With DFT (r2SCAN), we obtain for Th2GaSi3 [Imm2] a cell volume V (12 atoms) of 251.6 Å³ and a volume per atom of 20.97 Å³.
Calculations on hexagonal Mn<sub>5</sub>Mo<sub>3</sub>Zr<sub>2</sub>Hf<sub>2</sub> [P-6m2, No. 187] with DFT (r2SCAN) yield a volume of the unit cell (12 atoms) of 204.2 Å³.
Calculations on monoclinic ReNbSi<sub>4</sub> [C2/m, No. 12] with DFT-PBE yield a unit cell volume of 166.5 Å³ and a number of atoms in the cell of 12.
With DFT (r2SCAN), we obtain for orthorhombic Mn<sub>2</sub>TiSi<sub>6</sub> [C222, No. 21] a unit cell volume (18 atoms) of 220.9 Å³.
Calculations on tetragonal Al<sub>3</sub>CuP<sub>2</sub>Se<sub>2</sub> [P-4m2, No. 115] with SCAN+rVV10 yield a unit cell volume of 166.4 Å³ and a number of formula units Z of 1.
Calculations on cubic SrAg<sub>3</sub>Cs<sub>4</sub>F<sub>12</sub> [Im-3m, No. 229] with DFT (r2SCAN) yield a unit cell volume of 736.0 Å³ and a number of formula units Z of 2.
With DFT-PBEsol, we obtain for cubic V<sub>3</sub>Si a unit-cell volume (8 atoms) of 100.4 Å³.
With SevenNet-0 (machine-learned potential), we obtain for orthorhombic Co<sub>2</sub>VHf<sub>3</sub>Ge<sub>3</sub> [Amm2, No. 38] a volume of the conventional unit cell of 283.2 Å³ and a number of formula units Z of 2.
Calculations on monoclinic Ti<sub>2</sub>ZrHfS<sub>8</sub> [C2/m, No. 12] with DFT (r2SCAN) yield a cell volume of 517.6 Å³ and a number of formula units Z of 2.
With DFT (r2SCAN), we obtain for B2 CoTi [Pm-3m, No. 221] a volume of the unit cell of 26.65 Å³ and a number of atoms in the cell of 2.
With PBE+D3, we obtain for trigonal In<sub>3</sub>P<sub>2</sub>As [P3m1, No. 156] a unit-cell volume (6 atoms) of 162.7 Å³ and a volume per atom of 27.12 Å³.
Calculations on monoclinic In<sub>2</sub>CaTe<sub>3</sub>S [C2, No. 5] with DFT-PBEsol yield a unit cell volume (14 atoms) of 428.9 Å³.